Computed values

[r²SCAN+rVV10] 1L-Sb₂Te₃/1L-MgPSe₃: interface binding energy = 12.82 meV/Å², interlayer distance d = 3.665 Å, interface dipole energy = 0.047 eV
[r²SCAN+rVV10] TeO2 on BiITe: interface binding energy = 12.88 meV/Å², interlayer distance d = 3.259 Å
[r²SCAN+rVV10] 1L-Bi₂Te₂Se/1L-Bi₂Te₃: interface binding energy = 14.0 meV/Å², interlayer distance d = 3.58 Å
[r²SCAN+rVV10] 1L-Mo₀.₂₅W₀.₇₅Se₂/1L-PtTeSe: interface binding energy = 16.09 meV/Å², interlayer distance d = 3.444 Å, interface dipole energy = -0.109 eV
[r²SCAN+rVV10] MoS2 on ZrSe2: interface binding energy = 15.73 meV/Å², interlayer distance d = 3.321 Å, interface dipole energy = -0.033 eV
[r²SCAN+rVV10] 1L-InSe/1L-CdI₂: interface binding energy = 10.2 meV/Å², interlayer distance d = 3.67 Å, interface dipole energy = 0.0608 eV
[r²SCAN+rVV10] 1L-Bi₂Te₃/1L-MoSi₂N₄: interface binding energy = 15.7 meV/Å², interlayer distance d = 3.53 Å
[r²SCAN+rVV10] 1L-LaOBr/1L-PtSTe: interface binding energy = 11.5 meV/Å², interlayer distance d = 3.70 Å, interface dipole energy = -0.0984 eV